When Si5C3 (space group I-42m) is calculated with rev-vdW-DF2, the cell volume V (Z = 2) is 200.5 Å³.
When Ag2CuPSe4 (space group No. 82) is calculated with MACE-MPA-0 (machine-learned potential), the cell volume V is 383.7 Å³, the number of formula units Z is 2 and the volume per atom is 23.98 Å³.
When HfSiC2 (space group No. 115) is calculated with PBEsol, the cell volume V (Z = 1) is 51.73 Å³.
We ran HSE06 on GaAl3P2As2 (space group No. 35) and found that its cell volume V (16 atoms) is 345.9 Å³.
When Tc2Al2GeSi (space group No. 99) is calculated with r2SCAN, the cell volume V is 82.80 Å³ and the number of formula units Z is 1.
When Fr2HCl (space group R-3m) is calculated with PBEsol, the cell volume V (hexagonal axes, Z = 3) is 457.4 Å³ and the volume per atom is 38.11 Å³.
When TaTiRu10 (space group No. 47) is calculated with r2SCAN, the cell volume V is 170.2 Å³, the number of atoms in the cell is 12 and the volume per atom is 14.18 Å³.
When Y3IrO6 (space group No. 148) is calculated with r2SCAN, the cell volume V (hexagonal axes) is 809.4 Å³ and the number of atoms in the cell is 60.
We ran PBE on YRu2Si2 (space group I4/mmm) and found that its cell volume V (Z = 2) is 167.3 Å³ and its volume per atom is 16.73 Å³.
We ran LDA on Zr2Sn3Al3 (space group No. 115) and found that its cell volume V is 157.0 Å³, its number of formula units Z is 1 and its volume per atom is 19.63 Å³.
When PaMnRu2 (space group No. 166) is calculated with r2SCAN, the cell volume V (hexagonal axes, Z = 3) is 211.8 Å³ and the volume per atom is 17.65 Å³.
When CsFeO2 (space group No. 19) is calculated with r2SCAN, the cell volume V (16 atoms) is 296.2 Å³.
When YScPt2 (space group No. 11) is calculated with r2SCAN, the cell volume V (Z = 4) is 324.0 Å³.
When TiPd2 (space group No. 139) is calculated with BEEF-vdW, the cell volume V (6 atoms) is 94.92 Å³.
We ran r2SCAN+rVV10 on Rb3Y3SnSe8 (space group No. 166) and found that its cell volume V (hexagonal axes, Z = 3) is 1421 Å³.
We ran r2SCAN on Sc2Fe5GaB2 (space group No. 127) and found that its cell volume V is 237.4 Å³, its number of formula units Z is 2 and its volume per atom is 11.87 Å³.
When LiVS2 (space group No. 12) is calculated with SevenNet-l3i5 (machine-learned potential), the cell volume V (8 atoms) is 121.8 Å³.
When PtNiGeSi (space group No. 26) is calculated with PBEsol, the cell volume V is 112.2 Å³ and the number of formula units Z is 2.
When HfGeZr2O8 (space group No. 1) is calculated with PBE, the cell volume V is 138.5 Å³ and the number of atoms in the cell is 12.
We ran HSE06 on LuRu2B2 (space group No. 139) and found that its cell volume V (10 atoms) is 142.5 Å³ and its volume per atom is 14.25 Å³.
We ran HSE12+SOC on In4AsSb3 (space group No. 156) and found that its cell volume V (8 atoms) is 265.0 Å³.
We ran rev-vdW-DF2 on Sn2VSe4Te2 (space group No. 156) (remark: doubtful: it relaxed to a cell whose proportions differ from the given one's by over 8%) and found that its cell volume V is 229.1 Å³ and its number of atoms in the cell is 9.
We ran HSE06 on TaNb3N4O4 (space group No. 8) and found that its cell volume V (24 atoms) is 319.9 Å³.
When clinosafflorite (CoAs2) is calculated with r2SCAN, the cell volume V (12 atoms) is 184.0 Å³.
We ran optB88-vdW on CaCdCu4O6 (space group No. 25) and found that its cell volume V (Z = 1) is 146.1 Å³.
We ran LDA on KTiSSe (space group No. 25) and found that its cell volume V (Z = 1) is 112.6 Å³.
When Zr2MoSi2 (space group C2/m) is calculated with HSE03, the cell volume V (20 atoms) is 347.2 Å³.
We ran HSE06 on TiZr3Pd2 (space group No. 99) and found that its cell volume V is 113.7 Å³ and its number of atoms in the cell is 6.
We ran r2SCAN+rVV10 on Sb2Te2O7 (space group No. 12) and found that its cell volume V is 350.1 Å³ and its number of atoms in the cell is 22.
We ran r2SCAN+rVV10 on HgSeS2 (space group C2) and found that its cell volume V (8 atoms) is 193.7 Å³.
When PbCdS2 (space group No. 160) is calculated with SevenNet-l3i5 (machine-learned potential), the cell volume V (hexagonal axes, Z = 3) is 370.3 Å³.
When NiPd (space group No. 221) is calculated with MEAM (force field), the cell volume V (2 atoms) is 26.16 Å³.